First-principles data

vanadium aluminium carbide MAX phase (V2AlC)
functional: r2SCAN, harmonic, at constant volume
harmonic phonon specific heat Cph at 298 K using the r2SCAN functional: 75.2 J/(mol K)

AuCu3-type ScIn3 in Pm-3m
functional: r2SCAN, harmonic, at constant volume
harmonic phonon specific heat Cph at 298 K using the r2SCAN functional: 97.2 J/(mol K)

GePdSr₂ in Amm2, orthorhombic
functional: r2SCAN, harmonic, at constant volume
harmonic phonon specific heat Cph at 298 K using the r2SCAN functional: 97.2 J/(mol K)

Zr35Ti36IrAl36 in R-3m, element: Ir
functional: r2SCAN, harmonic, at constant volume
harmonic phonon specific heat Cph at 298 K using the r2SCAN functional: 2452 J/(mol K)

fluorite-type nickel disilicide (NiSi2)
functional: r2SCAN, harmonic, at constant volume
harmonic phonon specific heat Cph at 298 K using the r2SCAN functional: 63.6 J/(mol K)

FeNiPt in Imm2
functional: r2SCAN, harmonic, at constant volume
harmonic phonon specific heat Cph at 298 K using the r2SCAN functional: 70.5 J/(mol K)

AlB₆V₂ in P6/mmm, hexagonal
functional: r2SCAN, harmonic, at constant volume
harmonic phonon specific heat Cph at 298 K using the r2SCAN functional: 135.0 J/(mol K)

ε-dititanium nitride (Ti2N)
functional: r2SCAN, harmonic, at constant volume
harmonic phonon specific heat Cph at 298 K using the r2SCAN functional: 57.6 J/(mol K)

Hf₂Pd₃Zn in P4mm, tetragonal
functional: r2SCAN, harmonic, at constant volume
harmonic phonon specific heat Cph at 298 K using the r2SCAN functional: 144.6 J/(mol K)

Zn2Be3Si5N10 in I-4
functional: r2SCAN, harmonic, at constant volume
harmonic phonon specific heat Cph at 298 K using the r2SCAN functional: 278 J/(mol K)

Ti5B4C3 in P-3m1
functional: r2SCAN, harmonic, at constant volume
harmonic phonon specific heat Cph at 298 K using the r2SCAN functional: 188 J/(mol K)

CaIn₂Ni in Cmcm, orthorhombic, element: In
functional: r2SCAN, harmonic, at constant volume
harmonic phonon specific heat Cph at 298 K using the r2SCAN functional: 96.4 J/(mol K)

Ru₂ScTi in Fm-3m, cubic
functional: r2SCAN, harmonic, at constant volume
harmonic phonon specific heat Cph at 298 K using the r2SCAN functional: 92.0 J/(mol K)

Be₂GeHf₄SiTe₂ in Imm2, orthorhombic
functional: r2SCAN+rVV10, harmonic, at constant volume
harmonic phonon specific heat Cph at 298 K using the r2SCAN functional: 217 J/(mol K)

BO₄V in I-4, tetragonal
functional: r2SCAN+rVV10, harmonic, at constant volume
harmonic phonon specific heat Cph at 298 K using the r2SCAN functional: 90.6 J/(mol K)

GaNaS₄Sn in I-4, tetragonal
functional: r2SCAN, harmonic, at constant volume
harmonic phonon specific heat Cph at 298 K using the r2SCAN functional: 158.2 J/(mol K)

vaterite LuBO3 in C2/c
functional: r2SCAN, harmonic, at constant volume
harmonic phonon specific heat Cph at 298 K using the r2SCAN functional: 78.0 J/(mol K)

PbSe₄Sr₃ in Pm-3m, cubic
functional: r2SCAN+rVV10, harmonic, at constant volume
harmonic phonon specific heat Cph at 298 K using the r2SCAN functional: 194.4 J/(mol K)

MnP-type PdGe in Pnma, element: Pd
functional: r2SCAN, harmonic, at constant volume
harmonic phonon specific heat Cph at 298 K using the r2SCAN functional: 47.6 J/(mol K)

B3C17 in R-3
functional: r2SCAN, harmonic, at constant volume
harmonic phonon specific heat Cph at 298 K using the r2SCAN functional: 148 J/(mol K)

CaLiN in Pnma, orthorhombic
functional: r2SCAN, harmonic, at constant volume
harmonic phonon specific heat Cph at 298 K using the r2SCAN functional: 59.1 J/(mol K)

dinickel nitride (Ni2N) in P4/mmm, tetragonal
functional: r2SCAN, harmonic, at constant volume
harmonic phonon specific heat Cph at 298 K using the r2SCAN functional: 61.2 J/(mol K)

CuNi4S8 in F-43m
functional: r2SCAN, harmonic, at constant volume
harmonic phonon specific heat Cph at 298 K using the r2SCAN functional: 283 J/(mol K)

InLaRh in P-62m, hexagonal
functional: r2SCAN, harmonic, at constant volume
harmonic phonon specific heat Cph at 298 K using the r2SCAN functional: 73.5 J/(mol K)

hexagonal cadmium monosulfide (CdS)
functional: r2SCAN, harmonic, at constant volume
harmonic phonon specific heat Cph at 298 K using the r2SCAN functional: 46.4 J/(mol K)
measured: heat capacity = 46.2 J/(mol K)

AlB₆Hf₂ in P6/mmm, hexagonal
functional: r2SCAN, harmonic, at constant volume
harmonic phonon specific heat Cph at 298 K using the r2SCAN functional: 143.1 J/(mol K)

Cu₂Hg₂Se₅Sn in C2, monoclinic
functional: r2SCAN+rVV10, harmonic, at constant volume
harmonic phonon specific heat Cph at 298 K using the r2SCAN functional: 240 J/(mol K)

barium hexafluorostannate (BaSnF6) in R-3, rhombohedral, element: Sn
functional: r2SCAN, harmonic, at constant volume
harmonic phonon specific heat Cph at 298 K using the r2SCAN functional: 170.4 J/(mol K)

AlB₆Nb₂ in P6/mmm, hexagonal
functional: r2SCAN, harmonic, at constant volume
harmonic phonon specific heat Cph at 298 K using the r2SCAN functional: 142.2 J/(mol K)

TaNbNi6 in Pmm2
functional: r2SCAN, harmonic, at constant volume
harmonic phonon specific heat Cph at 298 K using the r2SCAN functional: 184.8 J/(mol K)

CuAu-ordered Ga2SbAs in P-4m2
functional: r2SCAN+rVV10, harmonic, at constant volume
harmonic phonon specific heat Cph at 298 K using the r2SCAN functional: 94.0 J/(mol K)

Tc5Si3 in I4/mcm
functional: r2SCAN, harmonic, at constant volume
harmonic phonon specific heat Cph at 298 K using the r2SCAN functional: 176.8 J/(mol K)